crystal	symmetry	theory	result
Bi24O41V2	P222, no. 16	r²SCAN shifted to the HSE06 gap with spin–orbit coupling	RI at 589 nm (along a) 2.51; refractive index n_b at 589 nm 2.57; n (E ∥ c, λ = 589 nm) 2.48
Rb3RuH7	Fmm2	r²SCAN shifted to the HSE06 gap	RI at 589 nm (along a) 1.82; refractive index n_b at 589 nm 1.85; n (E ∥ c, λ = 589 nm) 1.82
InSe3Y	R3m, no. 160	r²SCAN+rVV10 shifted to the HSE06 gap	ordinary refractive index at 589 nm 2.78; n (E ∥ c, λ = 589 nm) 2.98
AgCm2Cl8	C2/m	r²SCAN+rVV10 shifted to the HSE06 gap	refractive index n_b at 589 nm 2.31; refractive index nearly perpendicular to (100) at a wavelength of 589 nm 1.93; principal index of refraction at λ = 589 nm with vibration direction 8° from c 2.60